Calculated properties

rhombohedral potassium zirconium niobium chloride K2ZrNb6Cl18 (space group R-3) was studied in DFT-r2SCAN, where its volume of the unit cell (hexagonal axes, 81 atoms) equals 1908 Å³.
rhombohedral In3Al2N3As2 (space group R3m) was studied in r2SCAN+D3(BJ), where its volume of the conventional unit cell (hexagonal axes) equals 533.1 Å³ and its number of atoms in the cell equals 30.
Within PBE+D3(BJ), TeSeO6 (space group C2) is found to have a cell volume of 209.6 Å³ and a number of atoms in the cell of 16.
tetragonal europium gold zinc germanide EuAuZn2Ge (space group I4mm) was studied in DFT-r2SCAN, where its volume of the unit cell equals 198.2 Å³ and its number of atoms in the cell equals 10.
Within TM, orthorhombic tantalum niobium nitride TaNbN2 (space group Pmm2) is found to have a volume of the conventional unit cell of 43.21 Å³ and a number of atoms in the cell of 4.
Within B3LYP, AgVO2(IO3)2 (space group Pccn) (remark: it relaxed far from the starting structure) is found to have a volume of the unit cell of 2995 Å³, a number of formula units Z of 16 and a volume per atom of 15.60 Å³.
Within AM05, WNbCu3Al3 (space group P4mm) is found to have a unit cell volume of 112.6 Å³, a number of formula units Z of 1 and a volume per atom of 14.07 Å³.
Within DFT-PBEsol, cubic intermetallic LiGd3Ag4 (space group Im-3m) is found to have a volume of the conventional unit cell (16 atoms) of 356.1 Å³.